We ran r2SCAN on YRhSn (No. 189) and found that its colour CIELAB (L*) is 75, its colour CIELAB (a*) is -2, its colour CIELAB (b*) is 0.00 and its colour CIELAB (C*) is 2. We ran r2SCAN+rVV10 on amorphous Hf74Lu18Ti8 oxide (remark: a learned potential made the glass) and found that its density is 9.202 g/cm³, its Young's modulus is 148.108 GPa, its mean coordination of the cations is 6.453, its mean bond length is 2.129 Å and its formation energy is -3.715 eV/atom. We ran r2SCAN on CuAgAl (C2/m) and found that its resistivity times mean free path along worst axis is 11.2 ×10⁻¹⁶ Ω m². We ran r2SCAN on PbFCl-type GdOCl and found that its largest spin moment within a sphere is 6.86 μB.